Compound	Space group	Method	Formation energy [eV atom⁻¹]
YSc3Se2	C2/m	r²SCAN	-1.20